| crystal | space group | functional | result |
|---|---|---|---|
| Cs2HgTeBr6 | Fm-3m, #225 | r²SCAN+rVV10 | states at the Fermi level 0.033 per eV per atom |
| Pd7Pt | Fm-3m, #225 | r²SCAN with spin–orbit coupling | spin magnetisation 0.37 T |
| CaLaRu4P4 | Cmmm | PBEsol+DMFT | largest lasting moment of a d shell in the paramagnet 0.049 μB; largest instantaneous moment of a d shell 1.433 μB; mass enhancement of the quasiparticles 1.058 |
| alpha-LiNbWO6 | - | DFT-r2SCAN | bulk modulus 117 GPa |